Simulation summary

DFT (r2SCAN) run on NbMnRh2 (Pmmn) finished: dNN(Mn–Rh) = 2.67 Å, dNN(Nb–Rh) = 2.70 Å
DFT (r2SCAN) run on HfO₂ (hafnia) (#137) finished: formation energy = -3.75 eV per atom; vs experiment: HfO2 (monoclinic, P21/c): formation enthalpy -1144.7 kJ/mol (298 K)